Simulation summary

Mo4S35 (P-1)
functional: r2SCAN+D4
net magnetic moment μ: 0.00 μB/atom